DFT results

crystal  space group  theory  cell volume V (12 atoms) [Å³]
silver indium tin antimonide Ag2InSnSb2  No. 8  optB88-vdW  307.6